Simulation summary

compound & space group & system & theory & remark & result \\
\hline
Y$_{2}$ZnS$_{4}$ & Pnma & temperature: 300 K & DFT-r2SCAN & - & lattice thermal conductivity along the a axis 3.5 W/(m·K); lattice thermal conductivity along the b axis 5.0 W/(m·K); phonon thermal conductivity parallel to c 4.9 W/(m·K) \\
Ni$_{2}$MnPtO$_{8}$ & P2/m & temperature: 600 K & r2SCAN+U & metallic, and in good metals electrons carry most of the heat; the lattice part leaves out scattering by electrons, so may be too high & κ$_{L}$ 7.8 W/(m·K); k$_{L}$ (no isotope scattering) 7.8 W/(m·K); κ$_{lat}$ (grain size 100 nm) 6.2 W/(m·K); lattice component of thermal diffusivity 2.0 mm²/s; C$_{V}$/V 3.96 MJ/(m³ K); anharmonic linewidth/frequency (heat-capacity-weighted, %) 2.4 \\
TiVO$_{3}$ & R3c & temperature: 600 K & r2SCAN+U & - & κ$_{L}$ 6.9 W/(m·K); k$_{L}$ (no isotope scattering) 6.9 W/(m·K); κ$_{lat}$ (grain size 100 nm) 5.4 W/(m·K); lattice component of thermal diffusivity 1.9 mm²/s; C$_{V}$/V 3.70 MJ/(m³ K); anharmonic linewidth/frequency (heat-capacity-weighted, %) 2.9 \\
SrCaTe2 & P4/mmm & at 300 K & r2SCAN+rVV10 & - & lattice thermal conductivity along the a axis 7.7 W/(m·K); lattice thermal conductivity along the b axis 7.7 W/(m·K); phonon thermal conductivity parallel to c 7.4 W/(m·K) \\
alpha-silicon nitride & P31c & temperature: 600 K & DFT-r2SCAN & - & lattice thermal conductivity along the a axis 52 W/(m·K); lattice thermal conductivity along the b axis 52 W/(m·K); phonon thermal conductivity parallel to c 68 W/(m·K) \\
FeOCl-type titanium nitride bromide & - & temperature: 600 K & r2SCAN+rVV10 & - & lattice thermal conductivity along the a axis 7.8 W/(m·K); lattice thermal conductivity along the b axis 5.7 W/(m·K); phonon thermal conductivity parallel to c 0.65 W/(m·K) \\
SrTb2O4 & Pnma & at 300 K & DFT-r2SCAN & - & κ$_{L}$ 4.0 W/(m·K); k$_{L}$ (no isotope scattering) 4.0 W/(m·K); κ$_{lat}$ (grain size 100 nm) 3.0 W/(m·K); lattice component of thermal diffusivity 1.7 mm²/s; C$_{V}$/V 2.37 MJ/(m³ K); anharmonic linewidth/frequency (heat-capacity-weighted, %) 2.9 \\
Ru$_{2}$SbAs$_{3}$ & Pm & temperature: 300 K & DFT-r2SCAN & - & κ$_{L}$ 22 W/(m·K); k$_{L}$ (no isotope scattering) 23 W/(m·K); κ$_{lat}$ (grain size 100 nm) 13 W/(m·K); lattice component of thermal diffusivity 10 mm²/s; C$_{V}$/V 2.13 MJ/(m³ K); anharmonic linewidth/frequency (heat-capacity-weighted, %) 0.31 \\
Ni3Cu & Pm-3m & at 600 K & DFT-r2SCAN & metallic, and in good metals electrons carry most of the heat; by PBEsol, their part is 320 W/(m K) at 300 K; the lattice part leaves out scattering by electrons, so may be too high & κ$_{L}$ 11 W/(m·K); k$_{L}$ (no isotope scattering) 11 W/(m·K); κ$_{lat}$ (grain size 100 nm) 9.7 W/(m·K); lattice component of thermal diffusivity 2.9 mm²/s; C$_{V}$/V 3.79 MJ/(m³ K); anharmonic linewidth/frequency (heat-capacity-weighted, %) 1.9 \\
CaLa2HfO6 & P21/c & at 300 K & DFT-r2SCAN & - & lattice thermal conductivity along the a axis 2.5 W/(m·K); lattice thermal conductivity along the b axis 2.2 W/(m·K); phonon thermal conductivity parallel to c 2.2 W/(m·K) \\
MgMnGa$_{2}$O$_{6}$ & R3 & temperature: 300 K & r2SCAN+U & - & κ$_{L}$ 12 W/(m·K); k$_{L}$ (no isotope scattering) 12 W/(m·K); κ$_{lat}$ (grain size 100 nm) 6.6 W/(m·K); lattice component of thermal diffusivity 3.9 mm²/s; C$_{V}$/V 3.11 MJ/(m³ K); anharmonic linewidth/frequency (heat-capacity-weighted, %) 1.4 \\
Ba$_{2}$Co(BO$_{3}$)$_{2}$ & C2/m & temperature: 300 K & r2SCAN+U & - & κ$_{L}$ 2.5 W/(m·K); k$_{L}$ (no isotope scattering) 2.5 W/(m·K); κ$_{lat}$ (grain size 100 nm) 2.1 W/(m·K); lattice component of thermal diffusivity 1.1 mm²/s; C$_{V}$/V 2.31 MJ/(m³ K); anharmonic linewidth/frequency (heat-capacity-weighted, %) 3.3 \\